Computed values

- CaHgSr4 (P4/mmm): r2SCAN-L density of states N(E) averaged over approximately E_F ± 0.2 eV 1.231 states/eV per atom
- (10-10)-oriented PoZr surface (P63/mmc), 13.0 Å slab: GGA-PBEsol density of states N(E) averaged over approximately E_F ± 0.2 eV 0.553 states/eV per atom